Computed values

According to HSE06, monoclinic Cs₂KSb₂ [C2/c, no. 15] has a sizes of the largest moments within atomic spheres (Sb) of 0.15 μB. According to HSE06, orthorhombic CuC₅O₂N₂H₃Br [Pmc2₁, no. 26] has a sizes of the largest moments within atomic spheres (Cu) of 0.79 μB. At the HSE06 level, rhombohedral ordered Sr₃.₅Ca₀.₅IrO₆ [R32, no. 155] shows a sizes of the largest moments within atomic spheres (Ir) of 0.51 μB. At the HSE06 level, tetragonal CeRhPO [P4/nmm, no. 129] shows a sizes of the largest moments within atomic spheres (Ce) of 0.89 μB and a sizes of the largest moments within atomic spheres (Rh) of 0.15 μB. According to HSE06, monoclinic Sr₈RhSi₂O₁₄ [C2, no. 5] has a sizes of the largest moments within atomic spheres (Rh) of 0.58 μB. At the HSE06 level, cubic BaSr₂O [Fd3̄m, no. 227] shows a sizes of the largest moments within atomic spheres (Ba) of 0.23 μB. At the HSE06 level, monoclinic CaRuF₅ [P2₁/c, no. 14] shows a sizes of the largest moments within atomic spheres (Ru) of 0.64 μB. According to HSE06, triclinic Sr₅FeMo₄O₁₅ [P1, no. 1] has a sizes of the largest moments within atomic spheres (Fe) of 3.94 μB, a sizes of the largest moments within atomic spheres (Mo) of 0.95 μB and a sizes of the largest moments within atomic spheres (O) of 0.13 μB. According to HSE06, trigonal Zn₄CoO₅ [P3m1, no. 156] has a sizes of the largest moments within atomic spheres (Co) of 2.48 μB. At the HSE06 level, rhombohedral MnW₃(PO₄)₆ [R3, no. 146] shows a sizes of the largest moments within atomic spheres (Mn) of 4.23 μB and a sizes of the largest moments within atomic spheres (W) of 0.45 μB. At the HSE06 level, Mn5(SO4)(OH)8 [P-1] shows a sizes of the largest moments within atomic spheres (Mn) of 4.27 μB. According to HSE06, tetragonal Ce₂PaO₄Se [P4/mmm, no. 123] has a sizes of the largest moments within atomic spheres (Ce) of 0.93 μB and a sizes of the largest moments within atomic spheres (Pa) of 0.80 μB.